orthorhombic Y2PdSe (space group Cmcm, no. 63); r²SCAN; CIELAB lightness L*: 70; CIE 1976 a* coordinate: -1; CIE b*: 14; chroma in the CIE L*a*b* colour space: 14
hexagonal barium cobaltite; r2SCAN+U; net magnetization: 0.2 μB per atom
InCl2 (space group Pnna); r2SCAN+rVV10 shifted to the HSE06 gap; static index of refraction (electronic only): 1.90; high-frequency relative permittivity: 3.60; index of refraction at 589 nm: 1.96; double refraction at long wavelengths: 0.050; 589 nm birefringence: 0.061; Abbe number: 18; vs experimental value: InCl2 (phase not stated): refractive index 1.726
tetragonal Ru2CoAl3 (space group I4/mmm, no. 139), Fe atom occupying a Co lattice site (Fe_Co), with 25% iron; PBEsol+DMFT; long-time d-shell moment in the paramagnet (maximum over sites): 1.950 Bohr magnetons; maximum instantaneous local moment of a d shell: 2.304 Bohr magnetons
monoclinic CoFeAm2O6 (space group P21/c, no. 14); r2SCAN+U; net magnetization: 0.7 μB per atom
rhombohedral LaPdNiZn (space group R3m, no. 160); HSE06; near-Fermi-level density of states (DOS, window half-width ≈ 0.2 eV): 0.405 states/eV per atom; avg. Fermi velocity v_F: 5.007 10⁵ m/s; Hill-averaged shear modulus G_H: 29.40 GPa; E_Hill: 78.73 GPa; C11: 129.6 GPa; C12: 65.15 GPa
monoclinic nickel phosphate (space group P21/c, no. 14); r2SCAN+U shifted to the HSE06 gap; threshold energy for direct absorption of 1 per micrometer: 4.79 eV; calculated optical absorption onset relative to E_g: 0.11 eV; threshold energy for direct absorption of 10 per micrometer: 5.44 eV; direct contribution to the absorption coefficient at 589 nm: 0.00 per μm; ideal solar cell efficiency for a 0.5 μm thick absorber with direct absorption only: 0.0 %
tetragonal La2Pt3InAl4 (space group P-4m2, no. 115); r²SCAN; plasma frequency: 4.11 eV; root-mean-square Fermi velocity: 4.84 ×10⁵ m/s; ρ_0 × λ: 15.1 ×10⁻¹⁶ Ω m²; minimum unscreened plasma frequency: 2.55 eV; largest intraband plasma frequency: 4.70 eV; best-axis ρλ: 11.5 ×10⁻¹⁶ Ω m²
monoclinic Sc4GeAs2Se (space group P2/m, no. 10); r²SCAN; real part of the relative permittivity at 633 nm: 8.1; imaginary part of the dielectric function at 633 nm: 13
tetragonal Zr3P (space group P42/n, no. 86); GGA-PBEsol; temperature coefficient of resistivity at 300 K: 0.37 % per K; volume resistivity at 77 K: 29 uOhm cm; electrical resistivity ρ at 300 K of a 8 nm wire oriented along the most favourable of the three axes: 230 uOhm cm; current-weighted electron mean free path at 300 K: 1.8 nm; τ_Drude (300 K): 9.0 fs; κ_e (Wiedemann–Franz, 300 K): 3.7 W m⁻¹ K⁻¹
orthorhombic InGa (space group Pmmn, no. 59); r²SCAN; In 5s partial density of states at the Fermi level per eV per In atom: 0.13; In 5p partial density of states at the Fermi level per eV per In atom: 0.24; Ga 4s partial density of states at the Fermi level per eV per Ga atom: 0.097; Ga 4p partial density of states at the Fermi level per eV per Ga atom: 0.30
orthorhombic K3NbS4(001) surface (space group Pnma, no. 62), top layer S, then 2 K, from the bulk band edges; r2SCAN+rVV10; surface electron affinity χ: 1.5 eV